Computed values

- trigonal Ca6Pd2Ag (space group No. 162): r²SCAN volume of the unit cell 299.8 Å³, number of atoms in the cell 9, volume per atom 33.31 Å³
- orthorhombic Rb4ZrTiP4 (space group No. 23): HSE volume of the unit cell (20 atoms) 668.1 Å³
- triclinic Li2MgSnSe3S (space group No. 1): N12 volume of the unit cell 195.2 Å³, number of atoms in the cell 8
- GeSe (space group R-3m): r2SCAN+rVV10 volume of the unit cell (hexagonal axes) 284.7 Å³, number of formula units Z 6, volume per atom 23.72 Å³